Calculated properties

Sr3MgFe2O9 (P-3m1) | DFT (r2SCAN) | conventional cell volume (15 atoms) 169.3 Å³
CsGaI3 (P-3m1, No. 164) | r2SCAN+rVV10 | conventional cell volume 434.8 Å³ | number of formula units Z 2
W5Mn3 (P4/mmm, No. 123) | DFT (PBEsol) | conventional cell volume (Z = 1) 110.9 Å³
hexagonal delafossite YCuO2 | DFT (PBEsol) | conventional cell volume (Z = 2) 120.2 Å³